First-principles data

| compound | symmetry | case | method | result |
|---|---|---|---|---|
| Ca₂Cu₃Zn₂ | C2/m, monoclinic | - | r2SCAN | L* 84; colour parameter a* 1; color parameter b* 14; metric chroma C*ab 14 |
| Ga₂AlP₂As | I-4m2, tetragonal | at a pressure of 2 GPa | PBEsol | lowest zone-center optical phonon frequency (negative if imaginary) 80.92 cm^-1; Tr(κL)/3 at 300 K 29.64 W m-1 K-1; κph(300 K) perpendicular to the c axis 32.45 W m-1 K-1; isotropic average of the lattice thermal conductivity tensor at 300 K in the absence of isotopic disorder 30.10 W m-1 K-1 |
| Sr₃Mn₂O₇ | I4/mmm, tetragonal | - | r2SCAN+U | G 96.1 GPa; Young's modulus (Y) 238 GPa; Poisson ratio 0.24; crystal density 5.56 g cm⁻³; hydrostatic bulk modulus 152 GPa; universal elastic anisotropy index 0.07 |
| CaYPd₄Si₂P₂ | P4mm, tetragonal | ε_[110] = +3%, uniaxial | PBEsol | D(E) averaged from about 0.2 eV below to about 0.2 eV above EF 0.418 states/eV per atom; energy difference ΔE with respect to the unstrained lattice 4.134 meV atom⁻¹; uniaxial stress σ (positive in tension) 2.618 GPa |
| ScTiNb | P4/nmm | - | r2SCAN + spin-orbit coupling | Nb orbital moment for magnetization along the c axis -0.004 Bohr magnetons; orbital magnetic moment of niobium with spins along [1 −1 0] -0.003 Bohr magnetons |
| TlLuTe₂ | R-3m, rhombohedral | - | r2SCAN+rVV10 | cell volume per atom 33 A^3/atom |
| CoSnF₄ | P-1, triclinic | - | r2SCAN+U shifted to the HSE06 gap | n at 589 nm along the indicatrix axis 45° from the crystallographic c axis 1.76; refractive index at 589 nm in a direction 27° from the a axis 1.80; refractive index at 589 nm in a direction 10° from the b axis 1.86 |
| silver bismuth selenide | R-3m, rhombohedral | - | r2SCAN shifted to the HSE06 gap + spin-orbit coupling | n(E ⊥ c) at 589 nm 4.62; refractive index nc at 589 nm 3.92 |
| Cs₄Mg₃H₁₀ | Cmce, orthorhombic | - | r2SCAN | G 14.6 GPa; Young's modulus (Y) 35.4 GPa; Poisson ratio 0.21; crystal density 3.24 g cm⁻³; hydrostatic bulk modulus 20.6 GPa; universal elastic anisotropy index 0.10 |
| In₂Se₅ | C2/c, monoclinic | - | HSE06+D3 | magnetic moment per atom 0.0 μB per atom |
| KIn₂PuI₆ | R3, rhombohedral | - | r2SCAN+U | Vzz(K) 0.43 ×10²¹ V/m²; EFG asymmetry parameter η at the K site 0.20; K quadrupolar coupling magnitude 0.630 MHz; highest zero-field quadrupole resonance frequency of the K nuclei 0.317 MHz |
| ZnInAsSe | R3m, rhombohedral | - | HSE06+D3 | calculated Eg (direct) 1.11 eV; crystal density 5.56 g cm⁻³; energy above the convex hull of competing phases 50 meV atom⁻¹ |
| C₂₈H₃₀MnN₆O₈S₂ | P-1, triclinic | - | r2SCAN+rVV10 | single-crystal elastic constant C45 -0.5 GPa; single-crystal elastic constant C46 1.4 GPa; single-crystal elastic constant C56 0.5 GPa |
| LuFeSi | I4/mmm, tetragonal | - | PBEsol | Poisson's ratio νH in the Hill approximation 0.246; isotropic aggregate VP 4.793 km/s; transverse sound velocity vt of the polycrystalline aggregate 2.783 km/s; Debye temperature from elastic wave velocities 363.0 K |
| LaNiPN | P4/nmm, tetragonal | - | r2SCAN | cell volume per atom 15 A^3/atom |
| Fe2CoPd3 | P2/m | - | r2SCAN | mean distance between the palladium site and the 12 closest atoms 2.679 Å |